Calculated properties

Pd2YGeSi [#107] / r2SCAN / E_hull: 0.0 meV atom⁻¹ / atomization energy per atom: 5.08 eV per atom / electronic density of states at the Fermi level N(EF): 0.44 per eV per atom / γ_bare: 5.25 mJ/(mol K²) / mass density: 7.62 g/cm^3
CrCoI6 [#15] / r2SCAN+U+rVV10 / E_hull: 72 meV atom⁻¹ / electronic density of states at the Fermi level N(EF): 0.86 per eV per atom / γ_bare: 16.32 mJ/(mol K²) / mass density: 5.41 g/cm^3 / ΔHf (incl. SOC): -0.321 eV per atom
Zn2PdZr2 [#12] / r2SCAN / E_hull: 104 meV atom⁻¹ / atomization energy per atom: 4.08 eV per atom / electronic density of states at the Fermi level N(EF): 0.76 per eV per atom / γ_bare: 9.00 mJ/(mol K²) / mass density: 7.86 g/cm^3
Sn3GaCu4Ca2 [#115] / r2SCAN / E_hull: 39 meV atom⁻¹ / atomization energy per atom: 3.56 eV per atom / electronic density of states at the Fermi level N(EF): 0.37 per eV per atom / γ_bare: 8.7 mJ/(mol K²) / mass density: 6.31 g/cm^3 / ΔHf (incl. SOC): -0.321 eV per atom
Ir4VTi5 [#51] / r2SCAN / E_hull: 94 meV atom⁻¹ / atomization energy per atom: 6.43 eV per atom / electronic density of states at the Fermi level N(EF): 0.81 per eV per atom / γ_bare: 19.1 mJ/(mol K²) / mass density: 11.72 g/cm^3 / ΔHf (incl. SOC): -0.764 eV per atom
Au4Sr3 [#71] / r2SCAN / E_hull: 0.0 meV atom⁻¹ / atomization energy per atom: 3.54 eV per atom / electronic density of states at the Fermi level N(EF): 0.43 per eV per atom / γ_bare: 7.14 mJ/(mol K²) / mass density: 8.88 g/cm^3 / ΔHf (incl. SOC): -0.802 eV per atom
AgPt3Ba2Ge4 [#115] / r2SCAN / E_hull: 60 meV atom⁻¹ / atomization energy per atom: 4.64 eV per atom / electronic density of states at the Fermi level N(EF): 0.50 per eV per atom / γ_bare: 11.7 mJ/(mol K²) / mass density: 9.83 g/cm^3 / ΔHf (incl. SOC): -0.674 eV per atom
Au2Y5Te2 [#64] / r2SCAN+rVV10 / E_hull: 0.0 meV atom⁻¹ / atomization energy per atom: 4.97 eV per atom / electronic density of states at the Fermi level N(EF): 0.66 per eV per atom / γ_bare: 14.04 mJ/(mol K²) / mass density: 7.52 g/cm^3 / ΔHf (incl. SOC): -1.183 eV per atom
AlPtTh [#189] / r2SCAN / E_hull: 0.0 meV atom⁻¹ / atomization energy per atom: 6.23 eV per atom / electronic density of states at the Fermi level N(EF): 0.33 per eV per atom / γ_bare: 2.31 mJ/(mol K²) / mass density: 11.76 g/cm^3 / ΔHf (incl. SOC): -1.168 eV per atom
PtCoGe4 [#166] / r2SCAN / E_hull: 57 meV atom⁻¹ / atomization energy per atom: 4.47 eV per atom / electronic density of states at the Fermi level N(EF): 0.23 per eV per atom / γ_bare: 3.18 mJ/(mol K²) / mass density: 9.23 g/cm^3 / ΔHf (incl. SOC): -0.147 eV per atom
V4AsPN2 [P-6m2] / r2SCAN / E_hull: 141 meV atom⁻¹ / atomization energy per atom: 5.25 eV per atom / electronic density of states at the Fermi level N(EF): 0.68 per eV per atom / γ_bare: 12.80 mJ/(mol K²) / mass density: 6.08 g/cm^3
Hf3NiAl3Si2 [P-62m] / r2SCAN / E_hull: 50 meV atom⁻¹ / atomization energy per atom: 5.54 eV per atom / electronic density of states at the Fermi level N(EF): 0.50 per eV per atom / γ_bare: 10.53 mJ/(mol K²) / mass density: 8.46 g/cm^3 / ΔHf (incl. SOC): -0.669 eV per atom
RuVNbTa [#216] / r2SCAN / E_hull: 39 meV atom⁻¹ / atomization energy per atom: 6.62 eV per atom / electronic density of states at the Fermi level N(EF): 0.47 per eV per atom / γ_bare: 4.48 mJ/(mol K²) / mass density: 11.31 g/cm^3 / ΔHf (incl. SOC): -0.284 eV per atom
Rb3Ac2PaTe6 [C2/m] / r2SCAN+rVV10 / E_hull: 26 meV atom⁻¹ / atomization energy per atom: 4.20 eV per atom / electronic density of states at the Fermi level N(EF): 0.47 per eV per atom / γ_bare: 13.2 mJ/(mol K²) / mass density: 5.70 g/cm^3 / ΔHf (incl. SOC): -1.521 eV per atom
SnGaMn6C2 [#123] / r2SCAN / E_hull: 0.0 meV atom⁻¹ / atomization energy per atom: 4.20 eV per atom / electronic density of states at the Fermi level N(EF): 0.43 per eV per atom / γ_bare: 10.1 mJ/(mol K²) / mass density: 6.74 g/cm^3 / ΔHf (incl. SOC): -0.132 eV per atom
Cu15AuAl4 [P4/mmm] / r2SCAN / E_hull: 15 meV atom⁻¹ / atomization energy per atom: 3.97 eV per atom / electronic density of states at the Fermi level N(EF): 0.32 per eV per atom / γ_bare: 15.2 mJ/(mol K²) / mass density: 8.51 g/cm^3 / ΔHf (incl. SOC): -0.158 eV per atom
Ti2La3N6 [#139] / r2SCAN / E_hull: 0.0 meV atom⁻¹ / atomization energy per atom: 6.17 eV per atom / electronic density of states at the Fermi level N(EF): 0.24 per eV per atom / γ_bare: 6.2 mJ/(mol K²) / mass density: 6.19 g/cm^3
SnLiS2 [#166] / r2SCAN / E_hull: 97 meV atom⁻¹ / atomization energy per atom: 3.50 eV per atom / electronic density of states at the Fermi level N(EF): 0.35 per eV per atom / γ_bare: 3.32 mJ/(mol K²) / mass density: 4.05 g/cm^3 / ΔHf (incl. SOC): -0.809 eV per atom
Rh9PdPt2 [P4/mmm] / r2SCAN / E_hull: 38 meV atom⁻¹ / atomization energy per atom: 5.35 eV per atom / electronic density of states at the Fermi level N(EF): 1.46 per eV per atom / γ_bare: 41.4 mJ/(mol K²) / mass density: 13.99 g/cm^3 / ΔHf (incl. SOC): 0.016 eV per atom
Ba2CaIr3O12 [C2/m] / r2SCAN / E_hull: 61 meV atom⁻¹ / atomization energy per atom: 5.02 eV per atom / electronic density of states at the Fermi level N(EF): 0.21 per eV per atom / γ_bare: 9.0 mJ/(mol K²) / mass density: 7.16 g/cm^3 / ΔHf (incl. SOC): -1.613 eV per atom
Pt2Rh3La8 [#12] / r2SCAN / E_hull: 60 meV atom⁻¹ / atomization energy per atom: 5.31 eV per atom / electronic density of states at the Fermi level N(EF): 0.78 per eV per atom / γ_bare: 23.8 mJ/(mol K²) / mass density: 7.26 g/cm^3 / ΔHf (incl. SOC): -0.746 eV per atom
Ga4Rh2RuCa [#166] / r2SCAN / E_hull: 46 meV atom⁻¹ / atomization energy per atom: 4.43 eV per atom / electronic density of states at the Fermi level N(EF): 0.27 per eV per atom / γ_bare: 5.20 mJ/(mol K²) / mass density: 7.73 g/cm^3
Bi2PdRh [#164] / r2SCAN / E_hull: 12 meV atom⁻¹ / atomization energy per atom: 3.76 eV per atom / electronic density of states at the Fermi level N(EF): 0.57 per eV per atom / γ_bare: 5.36 mJ/(mol K²) / mass density: 11.92 g/cm^3 / ΔHf (incl. SOC): -0.169 eV per atom
Bi6PdBa2 [#164] / r2SCAN+rVV10 / E_hull: 78 meV atom⁻¹ / atomization energy per atom: 3.23 eV per atom / electronic density of states at the Fermi level N(EF): 0.76 per eV per atom / γ_bare: 16.02 mJ/(mol K²) / mass density: 9.48 g/cm^3 / ΔHf (incl. SOC): -0.563 eV per atom
SnIn3Sr [#63] / r2SCAN / E_hull: 46 meV atom⁻¹ / atomization energy per atom: 2.80 eV per atom / electronic density of states at the Fermi level N(EF): 0.29 per eV per atom / γ_bare: 3.40 mJ/(mol K²) / mass density: 6.04 g/cm^3 / ΔHf (incl. SOC): -0.355 eV per atom
AlGa2Zr [#119] / r2SCAN / E_hull: 28 meV atom⁻¹ / atomization energy per atom: 4.27 eV per atom / electronic density of states at the Fermi level N(EF): 0.27 per eV per atom / γ_bare: 2.52 mJ/(mol K²) / mass density: 6.20 g/cm^3
Rh3RuCe2P4 [#115] / r2SCAN / E_hull: 0.0 meV atom⁻¹ / atomization energy per atom: 5.62 eV per atom / electronic density of states at the Fermi level N(EF): 0.62 per eV per atom / γ_bare: 14.5 mJ/(mol K²) / mass density: 8.25 g/cm^3
NbTi3 [#194] / r2SCAN / E_hull: 94 meV atom⁻¹ / atomization energy per atom: 5.03 eV per atom / electronic density of states at the Fermi level N(EF): 1.66 per eV per atom / γ_bare: 15.64 mJ/(mol K²) / mass density: 5.60 g/cm^3; vs measured: Ti0.75Nb0.25 (alloy): Sommerfeld coefficient = 8.4 mJ/(mol K²) (low-temperature specific heat)
Pd2CaSb2 [#129] / r2SCAN / E_hull: 29 meV atom⁻¹ / atomization energy per atom: 3.83 eV per atom / electronic density of states at the Fermi level N(EF): 0.42 per eV per atom / γ_bare: 4.90 mJ/(mol K²) / mass density: 7.29 g/cm^3 / ΔHf (incl. SOC): -0.745 eV per atom
AuPt2Hf [#123] / r2SCAN / E_hull: 64 meV atom⁻¹ / atomization energy per atom: 6.17 eV per atom / electronic density of states at the Fermi level N(EF): 0.26 per eV per atom / γ_bare: 2.48 mJ/(mol K²) / mass density: 18.59 g/cm^3 / ΔHf (incl. SOC): -0.862 eV per atom
Pt4CuS8 [#166] / r2SCAN / E_hull: 78 meV atom⁻¹ / atomization energy per atom: 4.23 eV per atom / electronic density of states at the Fermi level N(EF): 0.18 per eV per atom / γ_bare: 5.5 mJ/(mol K²) / mass density: 7.37 g/cm^3 / ΔHf (incl. SOC): -0.368 eV per atom
Ni7SbAs2 [#139] / r2SCAN / E_hull: 20 meV atom⁻¹ / atomization energy per atom: 4.27 eV per atom / electronic density of states at the Fermi level N(EF): 0.66 per eV per atom / γ_bare: 15.6 mJ/(mol K²) / mass density: 8.75 g/cm^3 / ΔHf (incl. SOC): -0.182 eV per atom